Calculated properties

Task: estimate the MS1 result for tetragonal TiNi2Ga (P4/mmm).
Answer: electronic density of states near the Fermi level (within about 0.2 eV) 0.710 states/eV per atom and Fermi-surface average of vF 3.180 10⁵ m/s

Q: What does DFT (r2SCAN) give for CrCo2In (Fm-3m) (on the lattice of TiCo2In)?
A: The electronic density of states near the Fermi level (within about 0.2 eV) is 1.317 states/eV per atom, the Fermi-surface average of vF is 1.761 10⁵ m/s, the spin polarization near EF is -11.43 % and the largest single-site spin moment (m_max) is 2.510 μ_B.

Task: estimate the r2SCAN+SOC result for Zr2Mo3Al (R-3m) (on the lattice of Zr2V3Al).
Answer: electronic density of states near the Fermi level (within about 0.2 eV) 0.739 states/eV per atom

Task: estimate the LAK result for orthorhombic TiW (Imma).
Answer: electronic density of states near the Fermi level (within about 0.2 eV) 1.061 states/eV per atom and Fermi-surface average of vF 3.328 10⁵ m/s

Task: estimate the DFT (PBEsol) result for monoclinic Mg2Rh2Ga3 (C2/m).
Answer: electronic density of states near the Fermi level (within about 0.2 eV) 0.341 states/eV per atom

Task: estimate the r2SCAN-L result for tetragonal Sc5CN4 (I4/m).
Answer: electronic density of states near the Fermi level (within about 0.2 eV) 0.308 states/eV per atom

Q: What does DFT (PBEsol) give for hexagonal SrPt2Ag3 (P6/mmm)?
A: The electronic density of states near the Fermi level (within about 0.2 eV) is 0.330 states/eV per atom, the G_VRH is 45.17 GPa, the VRH Young's modulus is 119.5 GPa, the c11 is 154.5 GPa, the c12 is 80.76 GPa and the c13 is 82.48 GPa.

Task: estimate the DFT (r2SCAN) result for trigonal Hf4Ga2CN (P-3m1) (using the Ti4Ga2CN cell parameters).
Answer: electronic density of states near the Fermi level (within about 0.2 eV) 0.300 states/eV per atom